We ran r2SCAN+rVV10 shifted to the HSE06 gap on RbK₅O₂Cl₂ (Amm2, orthorhombic) and found that its theoretical onset above band gap is 0.10 eV, its onset of direct absorption at 10 per μm is 5.18 eV, its direct absorption at 589 nm is 0.00 per μm and its efficiency of an ideal solar cell 0.5 μm thick by direct absorption is 13.2 %.
We ran r2SCAN shifted to the HSE06 gap on Sr₂PtSnO₆ (P2₁/c, monoclinic) and found that its theoretical onset above band gap is 0.53 eV, its onset of direct absorption at 10 per μm is 2.92 eV, its direct absorption at 589 nm is 0.00 per μm and its efficiency of an ideal solar cell 0.5 μm thick by direct absorption is 9.2 %.
We ran r2SCAN shifted to the HSE06 gap with spin–orbit coupling on RbBiSe₂ (R3̄m, rhombohedral) and found that its theoretical onset above band gap is 0.39 eV, its onset of direct absorption at 10 per μm is 1.83 eV, its direct absorption at 589 nm is 19 per μm and its efficiency of an ideal solar cell 0.5 μm thick by direct absorption is 21.3 %.
We ran r2SCAN+rVV10 shifted to the HSE06 gap on Ag2PbHgBr6 (R3) and found that its theoretical onset above band gap is 0.32 eV, its onset of direct absorption at 10 per μm is 2.75 eV, its direct absorption at 589 nm is 0.00 per μm and its efficiency of an ideal solar cell 0.5 μm thick by direct absorption is 7.8 %.
When Ta2Pt3S8 (Pbam) is calculated with r2SCAN shifted to the HSE06 gap, the theoretical onset above band gap is 0.23 eV, the onset of direct absorption at 10 per μm is 1.70 eV, the direct absorption at 589 nm is 21 per μm and the efficiency of an ideal solar cell 0.5 μm thick by direct absorption is 26.3 %.
When Cs₂PdI₃Br (Amm2, orthorhombic) is calculated with r2SCAN+rVV10 shifted to the HSE06 gap, the theoretical onset above band gap is 0.82 eV, the onset of direct absorption at 10 per μm is 2.98 eV, the direct absorption at 589 nm is 0.00 per μm and the efficiency of an ideal solar cell 0.5 μm thick by direct absorption is 5.5 %.
When K₂NiCr₂Se₆ (C2/m, monoclinic) is calculated with r2SCAN shifted to the HSE06 gap, the theoretical onset above band gap is 0.17 eV, the onset of direct absorption at 10 per μm is 1.19 eV, the direct absorption at 589 nm is 28 per μm and the efficiency of an ideal solar cell 0.5 μm thick by direct absorption is 25.4 %.
We ran r2SCAN shifted to the HSE06 gap with spin–orbit coupling on PbBiBS₄ (P2₁, monoclinic) and found that its theoretical onset above band gap is 0.13 eV, its onset of direct absorption at 10 per μm is 2.70 eV, its direct absorption at 589 nm is 0.00 per μm and its efficiency of an ideal solar cell 0.5 μm thick by direct absorption is 15.3 %.
We ran r2SCAN shifted to the HSE06 gap on Ba4RhO6 (R-3c) and found that its theoretical onset above band gap is 0.06 eV, its onset of direct absorption at 10 per μm is 1.63 eV, its direct absorption at 589 nm is 2.3 per μm and its efficiency of an ideal solar cell 0.5 μm thick by direct absorption is 24.4 %.
We ran r2SCAN+rVV10 shifted to the HSE06 gap on FrCuPuS₃ (Cmcm, orthorhombic) and found that its theoretical onset above band gap is 0.49 eV, its onset of direct absorption at 10 per μm is 1.84 eV and its efficiency of an ideal solar cell 0.5 μm thick by direct absorption is 19.0 %.
When BaCu₂HfS₄ (I222, orthorhombic) is calculated with r2SCAN shifted to the HSE06 gap, the theoretical onset above band gap is 0.22 eV, the onset of direct absorption at 10 per μm is 3.03 eV, the direct absorption at 589 nm is 0.00 per μm and the efficiency of an ideal solar cell 0.5 μm thick by direct absorption is 10.0 %.
When ZrSeS₂ (P2₁/m, monoclinic) is calculated with r2SCAN+rVV10 shifted to the HSE06 gap, the theoretical onset above band gap is 0.50 eV, the onset of direct absorption at 10 per μm is 2.45 eV, the direct absorption at 589 nm is 8.2 per μm and the efficiency of an ideal solar cell 0.5 μm thick by direct absorption is 18.9 %.
We ran r2SCAN+U shifted to the HSE06 gap on CdGaWO₅ (C2/c, monoclinic) and found that its theoretical onset above band gap is 0.59 eV, its onset of direct absorption at 10 per μm is 3.92 eV, its direct absorption at 589 nm is 3.9 per μm and its efficiency of an ideal solar cell 0.5 μm thick by direct absorption is 16.4 %.
We ran r2SCAN+rVV10 shifted to the HSE06 gap on TlAuTc2O8 (C2/m) and found that its theoretical onset above band gap is 0.05 eV, its onset of direct absorption at 10 per μm is 2.14 eV, its direct absorption at 589 nm is 4.9 per μm and its efficiency of an ideal solar cell 0.5 μm thick by direct absorption is 27.8 %.
When Zn₂MnO₃ (Cc, monoclinic) is calculated with r2SCAN+U shifted to the HSE06 gap, the theoretical onset above band gap is 0.05 eV, the onset of direct absorption at 10 per μm is 3.85 eV, the direct absorption at 589 nm is 3.9 per μm and the efficiency of an ideal solar cell 0.5 μm thick by direct absorption is 23.9 %.
When BaGe3Se4 (Pm) is calculated with r2SCAN+rVV10 shifted to the HSE06 gap, the theoretical onset above band gap is 0.09 eV, the onset of direct absorption at 10 per μm is 1.85 eV, the direct absorption at 589 nm is 13 per μm and the efficiency of an ideal solar cell 0.5 μm thick by direct absorption is 29.3 %.
When Er3CuSnS7 (P63) is calculated with r2SCAN shifted to the HSE06 gap (remark: 4f levels left out), the theoretical onset above band gap is 0.25 eV, the onset of direct absorption at 10 per μm is 3.19 eV, the direct absorption at 589 nm is 0.00 per μm and the efficiency of an ideal solar cell 0.5 μm thick by direct absorption is 7.9 %.
We ran r2SCAN shifted to the HSE06 gap on K₅BrO₆ (C2/m, monoclinic) and found that its theoretical onset above band gap is 0.74 eV, its onset of direct absorption at 10 per μm is 3.86 eV, its direct absorption at 589 nm is 0.00 per μm and its efficiency of an ideal solar cell 0.5 μm thick by direct absorption is 3.0 %.
We ran r2SCAN shifted to the HSE06 gap with spin–orbit coupling on Sr₂MgBiSb (Cmc2₁, orthorhombic) and found that its theoretical onset above band gap is 0.37 eV, its onset of direct absorption at 10 per μm is 2.08 eV, its direct absorption at 589 nm is 11 per μm and its efficiency of an ideal solar cell 0.5 μm thick by direct absorption is 21.4 %.
When Ba₃Mg₂Bi₄ (C2/m, monoclinic) is calculated with r2SCAN+rVV10 shifted to the HSE06 gap, the theoretical onset above band gap is 0.13 eV, the onset of direct absorption at 10 per μm is 0.51 eV, the direct absorption at 589 nm is 27 per μm and the efficiency of an ideal solar cell 0.5 μm thick by direct absorption is 1.8 %.
When Pb₄SnPoS₄ (R3m, rhombohedral) is calculated with r2SCAN+rVV10 shifted to the HSE06 gap, the theoretical onset above band gap is 0.12 eV, the onset of direct absorption at 10 per μm is 1.42 eV, the direct absorption at 589 nm is 40 per μm and the efficiency of an ideal solar cell 0.5 μm thick by direct absorption is 15.3 %.
When Zr₂BrCl₃ (P6̄m2, hexagonal) is calculated with r2SCAN+rVV10 shifted to the HSE06 gap, the theoretical onset above band gap is 0.91 eV, the onset of direct absorption at 10 per μm is 1.98 eV and the efficiency of an ideal solar cell 0.5 μm thick by direct absorption is 10.4 %.
We ran r2SCAN+rVV10 shifted to the HSE06 gap on NiAl2S4 (R-3m) and found that its theoretical onset above band gap is 0.34 eV, its onset of direct absorption at 10 per μm is 2.84 eV, its direct absorption at 589 nm is 0.00 per μm and its efficiency of an ideal solar cell 0.5 μm thick by direct absorption is 12.2 %.
When Rb₂Ge₂Se₅ (C2/c, monoclinic) is calculated with r2SCAN+rVV10 shifted to the HSE06 gap, the theoretical onset above band gap is 0.19 eV, the onset of direct absorption at 10 per μm is 3.05 eV, the direct absorption at 589 nm is 0.00 per μm and the efficiency of an ideal solar cell 0.5 μm thick by direct absorption is 7.3 %.